{"compound": "KAuNpTe3", "space_group": "Cmcm", "method": "r²SCAN+rVV10", "ΔE to next VB (same spin) [eV]": 0.06}
{"compound": "BaCaVF7", "space_group": "P21/c", "method": "r²SCAN+U", "ΔE to next VB (same spin) [eV]": 0.00, "energy offset to the valence-band maximum of the other spin channel [eV]": 2.79}